With r²SCAN, we obtain for Ca3EuO4 (space group Pm-3m) an energy of formation of -3.13 eV per atom.
Calculations on rubidium perchlorate (space group Cmcm) with PBE yield an energy of formation of -0.64 eV per atom. As measured, RbClO4 (Pnma) has a formation enthalpy of -103.87 kcal/mol, or -0.75071 eV/atom (298 K).
With r2SCAN+U+rVV10, we obtain for vanadium(II) bromide (space group Fd-3m) an energy of formation of -1.21 eV per atom. Experimentally, VBr2 (hexagonal, P-3m1) has a formation enthalpy of -364.4 kJ/mol (298 K).
Calculations on WTcCl7 (space group C2/m) with r2SCAN+U yield an energy of formation of -1.01 eV per atom.
With r2SCAN+rVV10, we obtain for ordered AuBr0.5Cl0.5 (space group C2/m) an energy of formation of -0.18 eV per atom.
With r²SCAN, we obtain for RbNaCdO2 (space group I-4m2) an energy of formation of -1.22 eV per atom.
Calculations on AgBiO3 (space group R-3) with r2SCAN+rVV10 yield an energy of formation of -0.71 eV per atom.
Calculations on AuTe2Br (space group Cmcm) with r2SCAN+rVV10 yield an energy of formation of -0.18 eV per atom.
With r²SCAN, we obtain for ScIrSi (space group Pnma) an energy of formation of -1.23 eV per atom.
With r²SCAN, we obtain for Li7Rh (space group P-6m2) an energy of formation of 0.00 eV per atom.
Calculations on HfO(ClO2)2 (space group C222_1) with r²SCAN yield an energy of formation of -1.12 eV per atom.
Calculations on SrPd2Ag3 (space group P6/mmm) with r²SCAN yield an energy of formation of -0.34 eV per atom.
Calculations on AgNiF4 (space group P-1) with PBE yield an energy of formation of -1.40 eV per atom.
Calculations on PdCoSi2 (space group Pmmn) with LDA (remark: doubtful: it includes the strain energy of another functional's geometry) yield an energy of formation of -0.49 eV per atom.
Calculations on Na2ZnS2 (space group Ibam) with r²SCAN yield an energy of formation of -1.17 eV per atom.
Calculations on CaHfBi (space group P4/nmm) with r²SCAN yield an energy of formation of -0.58 eV per atom.